DFT results

Formula	Space group	Method	Energy above hull (E_hull) [meV atom⁻¹]	E_coh per atom [eV atom⁻¹]	Density of states at the Fermi energy [per eV per atom]	γ_band [mJ/(mol K²)]	Volumetric mass density [g cm⁻³]
Fe6GaB2	Immm	r2SCAN	77	4.93	0.47	9.99	7.58